orthorhombic Cu1 Ga1 Po1 Te3 Zn2 (Pmn2_1) was studied in hybrid DFT (HSE06), where its theoretical smallest direct gap equals 1.39 eV. Within PBE0, monoclinic ordered Rb0.5K0.5TaO3 (Cm) is found to have a theoretical smallest direct gap of 4.83 eV and a mass density of 7.47 g/cc.